First-principles data

1. RuNi2Sc5 (space group I4/mcm): r²SCAN ΔE_hull 17 meV atom⁻¹, E_coh 4.88 eV/atom, total density of states (TDOS) at EF 0.80 per eV per atom, bare linear specific-heat coefficient γb 15.20 mJ/(mol K²), mass density 4.99 g/cm^3
2. C4H6O7Sr (space group P21): r2SCAN+rVV10 vibrational contribution to the entropy at 50 K 23 J/(mol K), vibrational contribution to the entropy at 100 K 72 J/(mol K), vibrational contribution to the entropy at 200 K 162 J/(mol K), vibrational contribution to the entropy at 298 K 238 J/(mol K), vibrational contribution to the entropy at 600 K 419 J/(mol K), vibrational contribution to the entropy at 1000 K 592 J/(mol K)
3. Ti3AgN (space group Pm-3m): r²SCAN ΔE_hull 30 meV atom⁻¹, E_coh 5.21 eV/atom, total density of states (TDOS) at EF 0.49 per eV per atom, bare linear specific-heat coefficient γb 5.80 mJ/(mol K²), mass density 6.24 g/cm^3
4. Co6NiTi (space group P4/mmm), ordered P4/mmm structure with 67% unlike-atom pairs: PBEsol+DMFT coefficient of the T-linear term in the electronic heat capacity 82.96 mJ/(mol K²)
5. V5Se2 (space group I4/mmm): PBEsol+DMFT coefficient of the T-linear term in the electronic heat capacity 19.187 mJ/(mol K²)
6. CaNiIr2Al4 (space group R-3m): r²SCAN ΔE_hull 80 meV atom⁻¹, E_coh 5.16 eV/atom, total density of states (TDOS) at EF 0.36 per eV per atom, bare linear specific-heat coefficient γb 6.72 mJ/(mol K²), mass density 7.38 g/cm^3, formation energy with SOC -0.734 eV/atom
7. a-Fe–Ta–Nb–P (63 at.% Fe, 14 at.% Ta, 8 at.% Nb and 15 at.% P): r²SCAN (remark: a learned potential made the glass) S_vib(300 K) 3.64 k_B per atom, zero-point energy 37.1 meV atom⁻¹
8. Mo2W2Ta(0001) (space group R-3m), t_film = 9.1 Å: PBEsol+DMFT coefficient of the T-linear term in the electronic heat capacity 10.585 mJ/(mol K²)